Simulation summary

tetragonal CuHg₂AlS₄ (I4̄), Cu vacancy defect, defect formation energy minimized over growth conditions by r2SCAN with HSE06 band edges -> formation energy with Fermi level at valence band top (charge +1) 1.05 eV, formation energy with Fermi level at valence band top (charge 0) 0.92 eV, formation energy with Fermi level at valence band top (charge -1) 0.97 eV
ordered inverse spinel magnesium gallate (P4₁22), Mg self-interstitial, defect formation energy minimized over growth conditions by r2SCAN with HSE06 band edges (remark: further charges may be stable) -> formation energy with Fermi level at valence band top (charge +2) -3.17 eV
SrSi6N8 (Imm2), N vacancy, site 4c at 0.21 0 0.56, in the growth that favours it most by r2SCAN with HSE06 band edges (remark: further charges may be stable) -> formation energy with Fermi level at valence band top (charge +2) -1.23 eV, formation energy with Fermi level at valence band top (charge +1) -0.99 eV, formation energy with Fermi level at valence band top (charge 0) 2.43 eV, formation energy with Fermi level at valence band top (charge -1) 6.21 eV, formation energy with Fermi level at valence band top (charge -2) 10.44 eV, formation energy with Fermi level at valence band top (charge -3) 14.96 eV
monoclinic Li₄SeO₅ (C2/c), substitutional Cl on the O site, at (0.18, 0.33, 0.66), Wyckoff 8f, defect E_form minimized over allowed chemical potentials by r2SCAN with HSE06 band edges -> formation energy with Fermi level at valence band top (charge +1) 0.25 eV, formation energy with Fermi level at valence band top (charge 0) 3.19 eV, formation energy with Fermi level at valence band top (charge -1) 6.71 eV
monoclinic CuCdAlTe₃ (Cm), Cd on the Cu site, defect formation energy minimized over growth conditions by r2SCAN+rVV10 with HSE06 band edges -> formation energy with Fermi level at valence band top (charge +1) -0.10 eV, formation energy with Fermi level at valence band top (charge 0) 1.39 eV, formation energy with Fermi level at valence band top (charge -1) 3.19 eV
Ruddlesden-Popper Ba₂ZrO₄, substitutional F on the O site, 4e (0, 0, 0.16), under optimal growth conditions for forming this defect by r2SCAN with HSE06 band edges (remark: further charges may be stable) -> formation energy with Fermi level at valence band top (charge +1) -3.58 eV, formation energy with Fermi level at valence band top (charge 0) 1.01 eV
rhombohedral indium gallium zinc oxide (R3m), substitutional Sb on the Ga site, defect formation energy minimized over growth conditions by r2SCAN with HSE06 band edges -> formation energy with Fermi level at valence band top (charge +2) -3.37 eV, formation energy with Fermi level at valence band top (charge 0) 1.79 eV
SrWON2 (P1), N on O's site, site 1a at 0.77 0.72 0.27, in equilibrium with the phases into which the crystal would decompose by r2SCAN with HSE06 band edges -> formation energy with Fermi level at valence band top (charge +3) 1.45 eV, formation energy with Fermi level at valence band top (charge +2) 1.26 eV, formation energy with Fermi level at valence band top (charge -1) 1.50 eV
luzonite Ga3AlAs4 (P-43m), Mn on Ga's site, in the growth that favours it most by r2SCAN with HSE06 band edges -> formation energy with Fermi level at valence band top (charge +2) 1.92 eV, formation energy with Fermi level at valence band top (charge -2) 3.82 eV
LaPdBi (F-43m), C on Bi's site, in the growth that favours it most by r2SCAN+rVV10 with HSE06 band edges -> formation energy with Fermi level at valence band top (charge +1) 4.80 eV, formation energy with Fermi level at valence band top (charge 0) 4.53 eV, formation energy with Fermi level at valence band top (charge -1) 4.54 eV
Sc2WO6 (P42/mnm), Ho on Sc's site, in the growth that favours it most by r2SCAN with HSE06 band edges -> formation energy with Fermi level at valence band top (charge 0) 0.77 eV
rhombohedral Bi₃InTe₆ (R3m), Te vacancy defect, 3a position (0, 0, 0.2), optimal growth conditions for forming this defect by r2SCAN+rVV10 with HSE06 band edges (remark: further charges may be stable) -> formation energy with Fermi level at valence band top (charge +2) 0.48 eV, formation energy with Fermi level at valence band top (charge 0) 1.44 eV
BiIn3S4 (Cc), interstitial In, in the growth that favours it most by r2SCAN+rVV10 with HSE06 band edges -> formation energy with Fermi level at valence band top (charge +1) -0.12 eV, formation energy with Fermi level at valence band top (charge 0) 1.07 eV
tetragonal SrGaAlS₄ (P4/nbm), substitutional Li on the Sr site, defect formation energy minimized over growth conditions by r2SCAN with HSE06 band edges (remark: further charges may be stable) -> formation energy with Fermi level at valence band top (charge +1) 1.17 eV, formation energy with Fermi level at valence band top (charge 0) 1.73 eV, formation energy with Fermi level at valence band top (charge -1) 2.48 eV
tetragonal Na₅Nd₄Si₄O₁₆F (I4̄), Nd vacancy defect, defect formation energy minimized over growth conditions by r2SCAN with HSE06 band edges (remark: further charges may be stable) -> formation energy with Fermi level at valence band top (charge 0) 6.30 eV, formation energy with Fermi level at valence band top (charge -1) 7.44 eV, formation energy with Fermi level at valence band top (charge -2) 8.74 eV, formation energy with Fermi level at valence band top (charge -3) 11.35 eV
diamond-cubic Ge (Fd-3m), Br on Ge's site, in the growth that favours it most by r2SCAN with HSE06 band edges (remark: further charges may be stable) -> formation energy with Fermi level at valence band top (charge +3) 3.89 eV, formation energy with Fermi level at valence band top (charge +2) 3.43 eV, formation energy with Fermi level at valence band top (charge +1) 3.45 eV, formation energy with Fermi level at valence band top (charge 0) 3.81 eV, formation energy with Fermi level at valence band top (charge -1) 4.20 eV
CuInZrSe3 (Cmcm), interstitial H, in the growth that favours it most by r2SCAN with HSE06 band edges -> formation energy with Fermi level at valence band top (charge +1) 1.40 eV, formation energy with Fermi level at valence band top (charge -1) 2.04 eV
cubic Al₄SbAs₃ (P4̄3m), substitutional Mn on the Al site, defect formation energy minimized over growth conditions by r2SCAN+rVV10 with HSE06 band edges -> formation energy with Fermi level at valence band top (charge +2) 1.54 eV, formation energy with Fermi level at valence band top (charge -1) 1.71 eV
CuAsO4 (C2/m), interstitial H, in equilibrium with the phases into which the crystal would decompose by r2SCAN+rVV10 with HSE06 band edges -> formation energy with Fermi level at valence band top (charge +1) -1.36 eV, formation energy with Fermi level at valence band top (charge 0) 0.13 eV
orthorhombic InSiP₃ (Pnma), substitutional O on the P site, 4c site (0.13, 0.25, 0.1), most favorable growth conditions for this defect by r2SCAN with HSE06 band edges -> formation energy with Fermi level at valence band top (charge +1) 1.75 eV, formation energy with Fermi level at valence band top (charge 0) 2.24 eV
rhombohedral lanthanum gallate (R3̄c), Ga on the La site, defect formation energy minimized over growth conditions by r2SCAN with HSE06 band edges -> formation energy with Fermi level at valence band top (charge 0) 2.61 eV, formation energy with Fermi level at valence band top (charge -1) 6.22 eV, formation energy with Fermi level at valence band top (charge -2) 9.32 eV
monoclinic Be₂Ge₂As₃P (C2), Be vacancy defect, defect formation energy minimized over growth conditions by r2SCAN with HSE06 band edges -> formation energy with Fermi level at valence band top (charge +2) 1.93 eV, formation energy with Fermi level at valence band top (charge +1) 2.16 eV, formation energy with Fermi level at valence band top (charge -1) 2.63 eV, formation energy with Fermi level at valence band top (charge -2) 3.09 eV
orthorhombic cobalt phosphoselenide (Pbca), interstitial H atom, defect formation energy minimized over growth conditions by r2SCAN with HSE06 band edges -> formation energy with Fermi level at valence band top (charge +1) 0.94 eV, formation energy with Fermi level at valence band top (charge 0) 2.37 eV, formation energy with Fermi level at valence band top (charge -1) 4.17 eV
scheelite-type barium molybdate, substitutional Ta on the Mo site, defect formation energy minimized over growth conditions by r2SCAN with HSE06 band edges (remark: further charges may be stable) -> formation energy with Fermi level at valence band top (charge +1) 1.05 eV, formation energy with Fermi level at valence band top (charge 0) 2.25 eV, formation energy with Fermi level at valence band top (charge -1) 4.04 eV
tetragonal zinc dibromide (I4₁/acd), Br vacancy defect, 32g site at (0.01, -0.0, 0.88), under growth conditions most favorable to the defect by r2SCAN+rVV10 with HSE06 band edges -> formation energy with Fermi level at valence band top (charge +1) -1.18 eV, formation energy with Fermi level at valence band top (charge 0) 1.84 eV, formation energy with Fermi level at valence band top (charge -1) 4.30 eV
Dy2ZnS4 (Pnma), Zn on Dy's site, site 4a at 0 0 0, in the growth that favours it most by r2SCAN with HSE06 band edges -> formation energy with Fermi level at valence band top (charge +3) 0.23 eV, formation energy with Fermi level at valence band top (charge +2) 0.91 eV, formation energy with Fermi level at valence band top (charge +1) 1.56 eV, formation energy with Fermi level at valence band top (charge 0) 1.89 eV, formation energy with Fermi level at valence band top (charge -1) 2.57 eV
orthorhombic KNaTe (Pnma), Na self-interstitial, defect formation energy minimized over growth conditions by r2SCAN+rVV10 with HSE06 band edges -> formation energy with Fermi level at valence band top (charge +1) -1.33 eV, formation energy with Fermi level at valence band top (charge 0) 1.51 eV
delafossite AgRhO₂, substitutional F on the O site, defect formation energy minimized over growth conditions by r2SCAN with HSE06 band edges (remark: further charges may be stable) -> formation energy with Fermi level at valence band top (charge +1) 0.28 eV, formation energy with Fermi level at valence band top (charge 0) 2.35 eV
double perovskite Sr₂YSbO₆, substitutional F on the O site, 4e (0.19, 0.02, 0.27), under optimal growth conditions for forming this defect by r2SCAN with HSE06 band edges -> formation energy with Fermi level at valence band top (charge +1) -2.21 eV, formation energy with Fermi level at valence band top (charge 0) 2.34 eV, formation energy with Fermi level at valence band top (charge -1) 6.36 eV
chalcopyrite CuBS₂, substitutional Be on the B site, defect formation energy minimized over growth conditions by r2SCAN with HSE06 band edges -> formation energy with Fermi level at valence band top (charge 0) 0.94 eV, formation energy with Fermi level at valence band top (charge -1) 1.07 eV
orthorhombic CdBeS₂ (Pna2₁), Be vacancy defect, defect formation energy minimized over growth conditions by r2SCAN with HSE06 band edges (remark: further charges may be stable) -> formation energy with Fermi level at valence band top (charge +4) 1.25 eV, formation energy with Fermi level at valence band top (charge +2) 0.65 eV, formation energy with Fermi level at valence band top (charge 0) 2.07 eV, formation energy with Fermi level at valence band top (charge -1) 3.35 eV, formation energy with Fermi level at valence band top (charge -2) 4.87 eV
chalcopyrite CdGeP2 (I-42d), Ge vacancy, in the growth that favours it most by r2SCAN with HSE06 band edges (remark: further charges may be stable) -> formation energy with Fermi level at valence band top (charge -3) 6.53 eV, formation energy with Fermi level at valence band top (charge -4) 8.14 eV